{"formula": "CsTl2HgBr6", "sg": "Cm", "xc": "r2SCAN+rVV10", "unscreened plasma frequency [eV]": 2.32, "RMS Fermi velocity [×10⁵ m/s]": 6.53, "ρ·λ [×10⁻¹⁶ Ω m²]": 59.8, "min. plasma freq. [eV]": 0.30, "maximum plasma frequency [eV]": 3.91, "product of bulk resistivity and mean free path (ρ0λ) along the optimal axis [×10⁻¹⁶ Ω m²]": 21.0}
{"formula": "Na₃CuH₄", "sg": "Pmn2₁, #31", "xc": "r2SCAN shifted to the HSE06 gap", "refractive index along the a axis at 589 nm": 1.97, "b-axis refractive index at 589 nm": 2.01, "index of refraction along c at a wavelength of 589 nm": 1.98}